Calculated properties

the cesium potassium arsenide CsK2As (Fm-3m, #225) was studied in PBE0, where its calculated VBM–CBM gap equals 2.1 eV.
the francium tungsten fluoride Fr2WF6 (I4/mmm, #139) was studied in HSE, where its calculated Eg (direct) equals 2.13 eV.